[HSE06 with spin–orbit coupling] Zn2SnSiAs4 [I-4], holes: thermoelectric power at 600 K and a carrier density of 1e+18 cm⁻³ = 568 μV/K, thermoelectric power at 600 K and a carrier density of 1e+19 cm⁻³ = 373 μV/K, thermoelectric power at 600 K and a carrier density of 1e+20 cm⁻³ = 196 μV/K, thermoelectric power at 600 K and a carrier density of 1e+21 cm⁻³ = 79 μV/K
[HSE06 hybrid DFT] SmN [Fm-3m], holes: thermoelectric power at 600 K and a carrier density of 1e+18 cm⁻³ = 587 μV/K, thermoelectric power at 600 K and a carrier density of 1e+19 cm⁻³ = 421 μV/K, thermoelectric power at 600 K and a carrier density of 1e+20 cm⁻³ = 235 μV/K, thermoelectric power at 600 K and a carrier density of 1e+21 cm⁻³ = 120 μV/K
[HSE06 with spin–orbit coupling] Ge4Se3S [P-1], holes: thermoelectric power at 600 K and a carrier density of 1e+18 cm⁻³ = 644 μV/K, thermoelectric power at 600 K and a carrier density of 1e+19 cm⁻³ = 447 μV/K, thermoelectric power at 600 K and a carrier density of 1e+20 cm⁻³ = 258 μV/K, thermoelectric power at 600 K and a carrier density of 1e+21 cm⁻³ = 102 μV/K
[HSE06 with spin–orbit coupling] Ag2ZnAlF7 [Imma], electrons: thermoelectric power at 600 K and a carrier density of 1e+18 cm⁻³ = -505 μV/K, thermoelectric power at 600 K and a carrier density of 1e+19 cm⁻³ = -309 μV/K, thermoelectric power at 600 K and a carrier density of 1e+20 cm⁻³ = -132 μV/K
[HSE06 with spin–orbit coupling] TlC6OF5 [P-1], electrons: thermoelectric power at 600 K and a carrier density of 1e+18 cm⁻³ = -540 μV/K, thermoelectric power at 600 K and a carrier density of 1e+19 cm⁻³ = -343 μV/K, thermoelectric power at 600 K and a carrier density of 1e+20 cm⁻³ = -160 μV/K, thermoelectric power at 600 K and a carrier density of 1e+21 cm⁻³ = -47 μV/K
[HSE06 with spin–orbit coupling] CaAlH5 [P21/c], electrons: thermoelectric power at 600 K and a carrier density of 1e+18 cm⁻³ = -548 μV/K, thermoelectric power at 600 K and a carrier density of 1e+19 cm⁻³ = -351 μV/K, thermoelectric power at 600 K and a carrier density of 1e+20 cm⁻³ = -166 μV/K
[r2SCAN with spin–orbit coupling] MgC2 [P42/mnm], holes: thermoelectric power at 600 K and a carrier density of 1e+18 cm⁻³ = 802 μV/K, thermoelectric power at 600 K and a carrier density of 1e+19 cm⁻³ = 604 μV/K, thermoelectric power at 600 K and a carrier density of 1e+20 cm⁻³ = 407 μV/K, thermoelectric power at 600 K and a carrier density of 1e+21 cm⁻³ = 221 μV/K
[r2SCAN with spin–orbit coupling] Pr2O2Se [P-3m1], holes: thermoelectric power at 600 K and a carrier density of 1e+18 cm⁻³ = 595 μV/K, thermoelectric power at 600 K and a carrier density of 1e+19 cm⁻³ = 398 μV/K, thermoelectric power at 600 K and a carrier density of 1e+20 cm⁻³ = 211 μV/K, thermoelectric power at 600 K and a carrier density of 1e+21 cm⁻³ = 80 μV/K
[r2SCAN with spin–orbit coupling] Rb2P3 [Fmmm], electrons (remark: The undoped crystal's own electrons and holes change the coefficient by 10 μV/K or more up to 10¹⁸ per cm³ at 900 K, and the second set's often at heavier doping and lower temperature too. Those values hang on the gap, and on giving electrons and holes the same relaxation time. r2SCAN usually makes a gap too narrow. HSE06 gives these bands a gap of 1.35 eV): thermoelectric power at 600 K and a carrier density of 1e+18 cm⁻³ = -556 μV/K, thermoelectric power at 600 K and a carrier density of 1e+19 cm⁻³ = -360 μV/K, thermoelectric power at 600 K and a carrier density of 1e+20 cm⁻³ = -182 μV/K, thermoelectric power at 600 K and a carrier density of 1e+21 cm⁻³ = -83 μV/K
[r2SCAN with spin–orbit coupling] BaTiN2 [P4/nmm], electrons (remark: The undoped crystal's own electrons and holes change the coefficient by 10 μV/K or more up to 10¹⁸ per cm³ at 900 K, and the second set's often at heavier doping and lower temperature too. Those values hang on the gap, and on giving electrons and holes the same relaxation time. r2SCAN usually makes a gap too narrow. HSE06 gives these bands a gap of 1.74 eV): thermoelectric power at 600 K and a carrier density of 1e+18 cm⁻³ = -518 μV/K, thermoelectric power at 600 K and a carrier density of 1e+19 cm⁻³ = -320 μV/K, thermoelectric power at 600 K and a carrier density of 1e+20 cm⁻³ = -127 μV/K
[HSE06 hybrid DFT] NdBi2O4I [P4/mmm], electrons: thermoelectric power at 600 K and a carrier density of 1e+18 cm⁻³ = -412 μV/K, thermoelectric power at 600 K and a carrier density of 1e+19 cm⁻³ = -221 μV/K, thermoelectric power at 600 K and a carrier density of 1e+20 cm⁻³ = -77 μV/K
[r2SCAN with spin–orbit coupling] Ba4Ti3O10 [Fmm2], electrons: thermoelectric power at 600 K and a carrier density of 1e+18 cm⁻³ = -662 μV/K, thermoelectric power at 600 K and a carrier density of 1e+19 cm⁻³ = -464 μV/K, thermoelectric power at 600 K and a carrier density of 1e+20 cm⁻³ = -266 μV/K, thermoelectric power at 600 K and a carrier density of 1e+21 cm⁻³ = -98 μV/K
[HSE06 with spin–orbit coupling] Bi2Te2Se [P21/m], electrons: thermoelectric power at 600 K and a carrier density of 1e+18 cm⁻³ = -146 μV/K, thermoelectric power at 600 K and a carrier density of 1e+19 cm⁻³ = -184 μV/K, thermoelectric power at 600 K and a carrier density of 1e+20 cm⁻³ = -182 μV/K, thermoelectric power at 600 K and a carrier density of 1e+21 cm⁻³ = -51 μV/K
[r2SCAN with spin–orbit coupling] CaBiO3 [P21/c], electrons (remark: The undoped crystal's own electrons and holes change the coefficient by 10 μV/K or more up to 10¹⁸ per cm³ at 900 K, and the second set's often at heavier doping and lower temperature too. Those values hang on the gap, and on giving electrons and holes the same relaxation time. r2SCAN usually makes a gap too narrow. HSE06 gives these bands a gap of 1.44 eV): thermoelectric power at 600 K and a carrier density of 1e+18 cm⁻³ = -575 μV/K, thermoelectric power at 600 K and a carrier density of 1e+19 cm⁻³ = -380 μV/K, thermoelectric power at 600 K and a carrier density of 1e+20 cm⁻³ = -207 μV/K, thermoelectric power at 600 K and a carrier density of 1e+21 cm⁻³ = -91 μV/K
[r2SCAN with spin–orbit coupling] PbZrO3 [Pba2], holes: thermoelectric power at 600 K and a carrier density of 1e+18 cm⁻³ = 667 μV/K, thermoelectric power at 600 K and a carrier density of 1e+19 cm⁻³ = 469 μV/K, thermoelectric power at 600 K and a carrier density of 1e+20 cm⁻³ = 274 μV/K, thermoelectric power at 600 K and a carrier density of 1e+21 cm⁻³ = 102 μV/K
[r2SCAN with spin–orbit coupling] InSbSe2 [R-3m], holes (remark: The undoped crystal's own electrons and holes change the coefficient by 10 μV/K or more up to 10²⁰ per cm³ at 300 K, up to 10²⁰ at 600 K and up to 10²⁰ at 900 K, and the second set's often at heavier doping and lower temperature too. Those values hang on the overlap, and on giving electrons and holes the same relaxation time. r2SCAN can close a real gap. HSE06 gives these bands no gap): thermoelectric power at 600 K and a carrier density of 1e+18 cm⁻³ = 26 μV/K, thermoelectric power at 600 K and a carrier density of 1e+19 cm⁻³ = 34 μV/K, thermoelectric power at 600 K and a carrier density of 1e+20 cm⁻³ = 92 μV/K, thermoelectric power at 600 K and a carrier density of 1e+21 cm⁻³ = 71 μV/K